formula; symmetry; case; method; result
Ba2Ga3Al4Ge; #115; V_Ga^0 defect (4-fold site), supercell size: 40 atoms; optB88-vdW; DOS within ~0.4 eV of EF 0.294 states/eV per atom
VFe4Al3; P4/mmm; -; DFT-PBEsol; "DOS within ~0.4 eV of EF 0.823 states/eV per atom; spin polarisation in the vicinity of the Fermi level -42.28 %; maximum local spin moment 0.729 μ_B"